Crystal	Symmetry	Theory	Remark	Result
Li6BaZn2	#164	r²SCAN	-	volume of the conventional unit cell 203.1 Å³; number of formula units Z 1
ScHfTi	#40	r²SCAN	-	cell volume V 254.9 Å³; number of atoms in the cell 12
Ba2SrRuO6	#148	MACE-MPA-0 (machine-learned potential)	not the ground state	unit cell volume (hexagonal axes, Z = 3) 484.1 Å³
Na2ThBr6	P-31m	r2SCAN+D3(BJ)	-	cell volume V 296.8 Å³; number of atoms in the cell 9